YNiSn2 (space group Cmcm) / r2SCAN / bare intraband plasma frequency ħω_p 4.11 eV / minimum unscreened ħω_p over polarizations 3.41 eV / lowest bulk plasmon energy 14.23 eV / percentage of solar radiation absorbed by an opaque slab 47 % / luminous transmittance of a 10 nm thick film 24 % / width of the hyperbolic frequency range 0.00 eV
Mg3Ag2Sn (space group P4/mmm) / r2SCAN / dNN(Mg–Ag) 2.84 angstrom / dNN(Mg–Sn) 3.20 angstrom
Zn3V2TeO10 (space group P21/c) / r2SCAN (remark: without LO-TO splitting) / top zone-centre optical mode 1048 cm^-1
UV2 (space group P6/mmm) / MS-PBEl / ΔEf 0.5 eV/atom
Y2RuIrGa4 (space group Amm2) / r2SCAN / free-carrier plasma frequency 4.13 eV / square root of the mean-square Fermi velocity 4.04 ×10⁵ m/s / resistivity–mean free path product (ρλ) 13.0 ×10⁻¹⁶ Ω m² / lowest plasma frequency ωp 3.40 eV / maximum plasma frequency 5.00 eV / product of resistivity and electron mean free path along the most favourable axis 9.44 ×10⁻¹⁶ Ω m²
Co2CrSi (space group Fm-3m) / r2SCAN / ρ 7.53 g/cm³ / E_hull (compound itself excluded from the hull) -32 meV per atom / crystal binding energy relative to isolated atoms 4.72 eV/atom / D(EF) 0.51 per eV per atom
La2MnO2Se2 (space group Cmc21) / r2SCAN / rms displacement of La along the a axis at 298 K 0.075 angstrom / root mean square displacement (RMSD) of La along the crystallographic b axis at 298 K 0.081 angstrom / La c-axis RMS displacement at 298 K 0.088 angstrom / rms displacement of Mn along the a axis at 298 K 0.124 angstrom / root mean square displacement (RMSD) of Mn along the crystallographic b axis at 298 K 0.139 angstrom / Mn c-axis RMS displacement at 298 K 0.107 angstrom
ScMgIn2 (space group Cmcm) / r2SCAN / imaginary dielectric function ε2 (interband only) at 3 eV 20 / imaginary dielectric function ε2 (interband only) at 5 eV 6.4